DFT results

## CoIn in P6/mmm, no. 191
r²SCAN results
field gradient Vzz (Co): -3.32 ×10²¹ V/m²
field gradient's asymmetry (Co): 0.90
quadrupole coupling size (Co): 33.8 MHz
highest NQR line (Co): 6.60 MHz

## CsCu2Cl3 in Cmcm
r²SCAN+rVV10 results
field gradient Vzz (Cs): 5.93 ×10²¹ V/m²
field gradient's asymmetry (Cs): 0.29
quadrupole coupling size (Cs): 0.492 MHz
highest NQR line (Cs): 0.105 MHz
field gradient Vzz (Cu): -3.19 ×10²¹ V/m²
field gradient's asymmetry (Cu): 0.96

## Ba6Mg5Zn in Cmmm
r²SCAN results
field gradient Vzz (Zn): 0.60 ×10²¹ V/m²
field gradient's asymmetry (Zn): 0.45
quadrupole coupling size (Zn): 1.78 MHz
highest NQR line (Zn): 0.514 MHz

## BaTiSe2S in P4/mmm
r²SCAN+rVV10 results
field gradient Vzz (Ba): -0.53 ×10²¹ V/m²
field gradient's asymmetry (Ba): 0.00
quadrupole coupling size (Ba): 3.02 MHz
highest NQR line (Ba): 1.51 MHz
field gradient Vzz (Ti): -3.34 ×10²¹ V/m²
field gradient's asymmetry (Ti): 0.00

## Ni5Pt2Sb in Fmmm, no. 69
r²SCAN results
field gradient Vzz (Sb): 6.60 ×10²¹ V/m²
field gradient's asymmetry (Sb): 0.27
quadrupole coupling size (Sb): 86.6 MHz
highest NQR line (Sb): 25.6 MHz

## K2BaSrI6 in R3, no. 146
r²SCAN+rVV10 results
field gradient Vzz (Ba): 1.74 ×10²¹ V/m²
field gradient's asymmetry (Ba): 0.00
quadrupole coupling size (Ba): 9.92 MHz
highest NQR line (Ba): 4.96 MHz
field gradient Vzz (Sr): 0.37 ×10²¹ V/m²
field gradient's asymmetry (Sr): 0.00

## Ca2MnGeO6 in P21/c, no. 14
r²SCAN+U results
field gradient Vzz (Ca): -2.22 ×10²¹ V/m²
field gradient's asymmetry (Ca): 0.70
quadrupole coupling size (Ca): 2.19 MHz
highest NQR line (Ca): 0.444 MHz
field gradient Vzz (Mn): -0.32 ×10²¹ V/m²
field gradient's asymmetry (Mn): 0.67

## LiAuF6 in R-3
r²SCAN results
field gradient Vzz (Li): -0.025 ×10²¹ V/m²
field gradient's asymmetry (Li): 0.00
quadrupole coupling size (Li): 0.024 MHz
highest NQR line (Li): 0.012 MHz
field gradient Vzz (F): 29.3 ×10²¹ V/m²
field gradient's asymmetry (F): 0.06